the (010) CsCNSe surface in Pnma (slab thickness = 9.5 Å) was studied in WC (remark: doubtful: it includes the strain energy of another functional's geometry), where its specific surface energy equals 0.10 J/m².
Within r²SCAN, the (211) Ba3Sc2Te2O12 surface in P-4m2 is found to have a specific surface energy of 1.27 J/m².
the (001) CaLaCoN2 surface in Pnma was studied in r²SCAN, where its specific surface energy equals 1.02 J/m².
the (100) LiMoS2 surface in P-1 was studied in r2SCAN+rVV10, where its specific surface energy equals 0.71 J/m².